First-principles data

C14H11ClN2O in P-1, no. 2
functional: r2SCAN+rVV10
elastic constant C24: 2.5 GPa
elastic constant C25: -0.5 GPa
elastic constant C26: 0.6 GPa
elastic constant C34: -3.2 GPa
elastic constant C35: -3.8 GPa
elastic constant C36: 0.1 GPa

ZrRhIrPt in Pmmm
functional: r2SCAN
elastic constant C44: 172 GPa
elastic constant C55: 176 GPa
elastic constant C66: 177 GPa

Rh3Sr2Sb4 in Fmmm, no. 69
functional: r2SCAN
elastic constant C44: 34.3 GPa
elastic constant C55: 26.5 GPa
elastic constant C66: 26.3 GPa

ScZrCu4Ga2 in P-6m2
functional: r2SCAN
elastic constant C11: 222 GPa
elastic constant C12: 93.7 GPa
elastic constant C13: 70.0 GPa
elastic constant C33: 220 GPa
elastic constant C44: 54.9 GPa

AgNb2 in Fmmm, no. 69
functional: r2SCAN
elastic constant C44: 42.0 GPa
elastic constant C55: 77.3 GPa
elastic constant C66: 53.1 GPa

Bi2CoMnO6 in C2/c
functional: r2SCAN+U
elastic constant C46: -9.2 GPa

GdKS2 in R-3m, no. 166
functional: r2SCAN+rVV10
elastic constant C11: 99.1 GPa
elastic constant C12: 26.4 GPa
elastic constant C13: 26.8 GPa
elastic constant C33: 74.9 GPa
elastic constant C44: 30.5 GPa
elastic constant C14: 10.6 GPa

Ti4CN in P2_1/c, no. 14
functional: r2SCAN
elastic constant C11: 353 GPa
elastic constant C12: 147 GPa
elastic constant C13: 111 GPa
elastic constant C22: 331 GPa
elastic constant C23: 124 GPa
elastic constant C33: 396 GPa

AlNi2Ti2Sb in I-42d, no. 122
functional: r2SCAN
elastic constant C11: 254 GPa
elastic constant C12: 84.0 GPa
elastic constant C13: 82.0 GPa
elastic constant C33: 248 GPa
elastic constant C44: 82.6 GPa
elastic constant C66: 82.3 GPa

Cu6Au5In in Cmmm
functional: r2SCAN
elastic constant C44: 62.9 GPa
elastic constant C55: 62.8 GPa
elastic constant C66: 27.3 GPa

C16H28N6O18P4Zn2 in P-1, no. 2
functional: r2SCAN+rVV10
elastic constant C45: -3.5 GPa
elastic constant C46: 2.8 GPa
elastic constant C56: -1.1 GPa

K2TiO6H6 in R-3, no. 148
functional: r2SCAN+rVV10
elastic constant C11: 62.3 GPa
elastic constant C12: 30.9 GPa
elastic constant C13: 9.8 GPa
elastic constant C33: 41.5 GPa
elastic constant C44: 5.5 GPa
elastic constant C14: -4.0 GPa

C2H6BiN9OS in P-1, no. 2
functional: r2SCAN+rVV10
elastic constant C24: 1.1 GPa
elastic constant C25: -0.9 GPa
elastic constant C26: 3.4 GPa
elastic constant C34: -6.1 GPa
elastic constant C35: -2.1 GPa
elastic constant C36: -0.3 GPa

KCaP3O9 in P-6c2
functional: r2SCAN
elastic constant C11: 77.2 GPa
elastic constant C12: 28.2 GPa
elastic constant C13: 36.2 GPa
elastic constant C33: 76.8 GPa
elastic constant C44: 22.2 GPa

orthorhombic Zn2BaAs2
functional: r2SCAN
elastic constant C11: 87.5 GPa
elastic constant C12: 33.2 GPa
elastic constant C13: 40.4 GPa
elastic constant C22: 115 GPa
elastic constant C23: 35.9 GPa
elastic constant C33: 117 GPa

In6Pd5 in Immm, no. 71
functional: r2SCAN
elastic constant C44: 55.6 GPa
elastic constant C55: 27.3 GPa
elastic constant C66: 49.1 GPa

SrBaAs in P2_1/m, no. 11
functional: r2SCAN+rVV10
remark: elastically unstable
elastic constant C46: -1.9 GPa

CoCaF5 in C2/m, no. 12
functional: r2SCAN+U
elastic constant C44: 28.9 GPa
elastic constant C55: 77.1 GPa
elastic constant C66: 22.7 GPa
elastic constant C15: 22.9 GPa
elastic constant C25: -26.6 GPa
elastic constant C35: 5.7 GPa

Zn4Pt2Ba3 in C2/m, no. 12
functional: r2SCAN
elastic constant C44: 11.0 GPa
elastic constant C55: 14.9 GPa
elastic constant C66: 13.1 GPa
elastic constant C15: -2.6 GPa
elastic constant C25: -8.6 GPa
elastic constant C35: -1.7 GPa

Al8Zn3Mg3 in Immm, no. 71
functional: r2SCAN
elastic constant C11: 104 GPa
elastic constant C12: 71.6 GPa
elastic constant C13: 48.3 GPa
elastic constant C22: 87.6 GPa
elastic constant C23: 44.7 GPa
elastic constant C33: 92.5 GPa

W4MgSr6O18 in P1, no. 1
functional: r2SCAN+U
elastic constant C45: 3.8 GPa
elastic constant C46: 2.3 GPa
elastic constant C56: -4.0 GPa

V3Pd7 in C2/m
functional: r2SCAN
elastic constant C11: 284 GPa
elastic constant C12: 146 GPa
elastic constant C13: 95.0 GPa
elastic constant C22: 233 GPa
elastic constant C23: 141 GPa
elastic constant C33: 298 GPa

Ta3ScC4 in Cmmm, no. 65
functional: r2SCAN
elastic constant C11: 571 GPa
elastic constant C12: 124 GPa
elastic constant C13: 183 GPa
elastic constant C22: 651 GPa
elastic constant C23: 120 GPa
elastic constant C33: 585 GPa

Zr2Pd9In in P4/mmm
functional: r2SCAN
elastic constant C11: 256 GPa
elastic constant C12: 136 GPa
elastic constant C13: 136 GPa
elastic constant C33: 249 GPa
elastic constant C44: 93.1 GPa
elastic constant C66: 95.8 GPa